Simulation summary

PET-OMAD-S (machine-learned potential) run on SiGe [Imm2] finished: unit cell volume = 179.5 Å³, number of atoms in the cell = 8
PET-MAD-S 1.6 (machine-learned potential) run on BeHg₃S₂Se₂ [Fmm2] finished: volume of the unit cell = 773.5 Å³, number of formula units Z = 4
r²SCAN run on Ba₂Rh₂Ir₂B [Imm2] finished: volume of the unit cell = 282.4 Å³, number of formula units Z = 2
r²SCAN+rVV10 run on RbCuO [I4/mmm] finished: conventional cell volume (Z = 8) = 509.5 Å³
GGA-PBE run on hcp Sn [P63/mmc] finished: volume of the conventional unit cell = 55.08 Å³, number of atoms in the cell = 2
r²SCAN run on HfNbTi2O8 [Pmmm] finished: volume of the conventional unit cell (12 atoms) = 135.5 Å³
PET-OMAD-S (machine-learned potential) run on In2Sc3P4N [Cm] finished: unit-cell volume = 367.7 Å³, number of atoms in the cell = 20, volume per atom = 18.39 Å³
r²SCAN+rVV10 run on TlBa₃I₇ [Cmcm] finished: volume of the conventional unit cell = 2185 Å³, number of atoms in the cell = 44, volume per atom = 49.67 Å³
PET-MAD-S 1.6+D3(BJ) (machine-learned potential) run on reidite (ZrSiO4) [I41/a] finished: unit-cell volume = 234.4 Å³, number of atoms in the cell = 24
PET-MAD-S 1.6+D3(BJ) (machine-learned potential) run on mercury indium selenide (HgIn₂Se₄) [I4̄] finished: cell volume (Z = 2) = 400.9 Å³, volume per atom = 28.64 Å³
r²SCAN run on TaVGe [Imma] finished: conventional cell volume = 179.9 Å³, number of atoms in the cell = 12
PET-OMAD-S+D3(BJ) (machine-learned potential) run on La2TaSbO8 [Cm] finished: volume of the unit cell (Z = 2) = 330.9 Å³, volume per atom = 13.79 Å³